DFT-r2SCAN gives AlCo₂Ti₃ in P4/mmm, no. 123 a bare conduction-electron plasma energy Ep of 2.73 eV, a minimum principal-axis bare plasma energy ħω_p,min of 2.49 eV, a lowest plasmon energy of 15.92 eV, a solar absorptance of an opaque sample of 46 %, a daylight transmission at 10 nm thickness of 19 % and a hyperbolic bandwidth of 0.00 eV. DFT-r2SCAN gives La2Ir5B4 in Fmmm a bare conduction-electron plasma energy Ep of 2.85 eV, a minimum principal-axis bare plasma energy ħω_p,min of 1.85 eV, a lowest plasmon energy of 15.62 eV, a solar absorptance of an opaque sample of 50 %, a daylight transmission at 10 nm thickness of 22 % and a hyperbolic bandwidth of 0.00 eV.